Calculated properties

## Sc2PtCuGa4 in Amm2
r²SCAN results
g(EF): 0.29 per eV per atom

## Hf6RuZn in I4/mmm
r²SCAN results
g(EF): 0.68 per eV per atom

## HfZrNiIr in F-43m, no. 216
r²SCAN results
g(EF): 0.79 per eV per atom

## Pt2HfIn in P63/mmc, no. 194
r²SCAN results
g(EF): 0.46 per eV per atom

## Sc3HgO in Pm-3m
r²SCAN results
g(EF): 0.44 per eV per atom

## TiAuZn in P-6m2, no. 187
r²SCAN results
g(EF): 0.58 per eV per atom

## Sc2MgCu2Au2Al in P-4m2
r²SCAN results
g(EF): 0.49 per eV per atom

## In3Te4 in R-3m, no. 166
r2SCAN+rVV10 results
g(EF): 0.18 per eV per atom

## Sc2Pt9Zn in P4/mmm
r²SCAN results
g(EF): 0.76 per eV per atom

## TiRu3Ga2 in P4/mmm
r²SCAN results
g(EF): 0.65 per eV per atom

## Mg3In5 in Cm, no. 8
r²SCAN results
g(EF): 0.38 per eV per atom

## TbCoSi2 in Cmcm
r²SCAN results
g(EF): 0.44 per eV per atom

## Pd3Ag2Zn in Cmmm, no. 65
r²SCAN results
g(EF): 0.21 per eV per atom

## Mn4ZnC2P in P-6m2, no. 187
r²SCAN results
g(EF): 0.19 per eV per atom

## Ca5Mg6 in C2/m
r²SCAN results
g(EF): 0.64 per eV per atom

## Mn2Ru in Fd-3m
r²SCAN results
g(EF): 1.08 per eV per atom